Formula & Symmetry & Theory & Net magnetic moment [μB/formula unit] \\
\hline
Cu2MgO4 & Pbcm & r2SCAN meta-GGA & 0.00 \\